At the DFT-r2SCAN level, Ta5Si3B (space group P63/mcm) shows a worst-axis ρ0λ of 18.7 ×10⁻¹⁶ Ω m².
At the DFT-r2SCAN level, orthorhombic GaMg4Si3 (space group Pmm2) shows a worst-axis ρ0λ of 23.1 ×10⁻¹⁶ Ω m².
At the DFT-r2SCAN level, monoclinic Ni8Fe3 (space group C2/m) shows a worst-axis ρ0λ of 10.7 ×10⁻¹⁶ Ω m² and a spin polarisation of the current of 82 %.
At the DFT-r2SCAN level, RhPt4 (space group R-3m) shows a worst-axis ρ0λ of 10.1 ×10⁻¹⁶ Ω m².
According to DFT-r2SCAN, monoclinic AlZn11Sc (space group C2/m) has a worst-axis ρ0λ of 18.2 ×10⁻¹⁶ Ω m².
At the DFT-r2SCAN level, triclinic ZnCu4Ni7 (space group P-1) shows a worst-axis ρ0λ of 11.5 ×10⁻¹⁶ Ω m² and a spin polarisation of the current of 78 %.
According to DFT-r2SCAN, YScS (space group Pmmn) has a worst-axis ρ0λ of 44.3 ×10⁻¹⁶ Ω m².
At the DFT-r2SCAN level, Am4Se7S (space group P1) shows a worst-axis ρ0λ of 43.2 ×10⁻¹⁶ Ω m² and a spin polarisation of the current of -45 %.
According to DFT-r2SCAN, Ta3FeRu2 (space group P4/mmm) has a worst-axis ρ0λ of 33.5 ×10⁻¹⁶ Ω m².
At the DFT-r2SCAN level, C14 Ru2Y shows a worst-axis ρ0λ of 14.0 ×10⁻¹⁶ Ω m² and a spin polarisation of the current of 1 %.
At the DFT-r2SCAN level, ScPd4Ga (space group C2/m) shows a worst-axis ρ0λ of 16.3 ×10⁻¹⁶ Ω m².
At the DFT-r2SCAN level, tetragonal InMn4Hf5 (space group P4/mmm) shows a worst-axis ρ0λ of 203 ×10⁻¹⁶ Ω m².